Computed values

PET-MAD-S 1.6 (machine-learned potential) gives Zn₄S₂SeTe (space group I4̄, No. 82) a formation energy of -0.85 eV/atom.
GW (G₀W₀@r2SCAN) predicts that LaY₇O₁₂ (space group I2₁2₁2₁, No. 24) has a theoretical least direct gap of 6.00 eV, a quasiparticle weight at valence top of 0.77, a quasiparticle weight at conduction bottom of 0.84, a theoretical band gap with spin-orbit coupling of 5.83 eV and a theoretical least direct gap with spin-orbit coupling of 5.99 eV.
DFT (r2SCAN) predicts that SrRh₂Al₃ (space group Cmcm, No. 63) has a shear modulus of 46.0 GPa, a Young's modulus of 120 GPa, a Poisson ratio of 0.30, a density of 5.48 g/cm³, a hydrostatic bulk modulus of 96.8 GPa and a universal anisotropy index of 1.1.
r2SCAN+rVV10 predicts that amorphous Si37Sr37Al26 oxide (remark: a learned potential made the glass) has a density of 3.41 g/cm³.
r2SCAN shifted to the HSE06 gap predicts that Na₃Bi₂PuS₆ (space group C2/m, No. 12) has an onset of direct absorption at 1 per μm of 3.71 eV, a theoretical onset above band gap of 1.02 eV, an onset of direct absorption at 10 per μm of 4.54 eV, a direct absorption at 589 nm of 0.00 per μm and an efficiency of an ideal solar cell 0.5 μm thick by direct absorption of 1.0 %.
SevenNet-0 (machine-learned potential) gives CoNi2Pt3Cu6 (space group C2/m) a bulk modulus of 193 GPa.
DFT-PBEsol gives interstitial Ni in YSi3 (space group I4/mmm) a binding energy of one added Ni atom of 1.16 eV, a volume that one added Ni atom takes up of 6.8 Å³ and a change of the cell's net moment with one Ni atom added of 0.00 μB.
DFT (r2SCAN) gives LiBrO₄·H₂O (space group C2/c, No. 15) a field gradient Vzz (Br) of -1.39 ×10²¹ V/m², a field gradient's asymmetry (Br) of 0.23, a quadrupole coupling size (Br) of 10.3 MHz and a highest NQR line (Br) of 5.21 MHz.